Simulation summary

the Wannier-Mott model (on r²SCAN's masses and permittivity) run on AgRhS2 (R3m, rhombohedral) (remark: by the Wannier-Mott model) finished: theoretical exciton binding energy E_b accounted for in the optical band gap = 0.01 eV